Computed values

Formula, Symmetry, Functional, Remark, Result
Hg2Zn2S3Te, R3m, DFT-r2SCAN, -, "volume of the unit cell (hexagonal axes, 24 atoms) 593.6 Å³; volume per atom 24.73 Å³"
tetragonal B2PAs, "P-4m2, #115", DFT-HSE06, -, volume of the unit cell 50.15 Å³; number of atoms in the cell 4; volume per atom 12.54 Å³
monoclinic SrPb5Se6, "C2/m, #12", DFT-HSE06, -, volume of the unit cell 712.0 Å³; number of formula units Z 2
tetragonal CaVO3, "P4mm, #99", r2SCAN+U, -, volume of the unit cell (5 atoms) 56.95 Å³
cubic Ca4Au, "Pm-3m, #221", DFT-r2SCAN, -, volume of the unit cell 194.5 Å³; number of formula units Z 1
monoclinic Mn3Pd4, "C2/m, #12", DFT-r2SCAN, not the ground state, volume of the unit cell (Z = 2) 213.2 Å³; volume per atom 15.23 Å³
monoclinic Zr6ScGa2N3, "C2/m, #12", MACE-MPA-0 (machine-learned potential), -, volume of the unit cell 402.5 Å³; number of atoms in the cell 24
In2AlBSb4, Amm2, PET-OMat-S (machine-learned potential), -, volume of the unit cell 478.1 Å³; number of formula units Z 2
Ti3Cu2Al2, I4mm, EAM (force field), -, volume of the unit cell (14 atoms) 222.6 Å³
tetragonal ZrPd15Sn4, "P4/mmm, #123", DFT-r2SCAN, -, volume of the unit cell (Z = 1) 320.4 Å³
tetragonal LiCuS, "P4/nmm, #129", DFT-r2SCAN, -, volume of the unit cell (Z = 2) 86.30 Å³
trigonal Fe2GaAl2Te2, "P-3m1, #164", DFT-r2SCAN, -, volume of the unit cell 151.2 Å³; number of atoms in the cell 7; volume per atom 21.60 Å³
tetragonal SrMgAu2Sn, "I-4m2, #119", HISS, -, volume of the unit cell (Z = 2) 243.8 Å³
zinc blende cadmium sulfide, "F-43m, #216", DFT-PBEsol, -, volume of the unit cell 198.4 Å³; number of formula units Z 4
triclinic InHO, "P-1, #2", DFT (LDA), doubtful: it relaxed to a cell whose proportions differ from the given one's by over 8%, volume of the unit cell 82.45 Å³; number of formula units Z 2; volume per atom 13.74 Å³
monoclinic Pd2I3Br, "P21, #4", DFT-r2SCAN, -, volume of the unit cell 417.2 Å³; number of formula units Z 2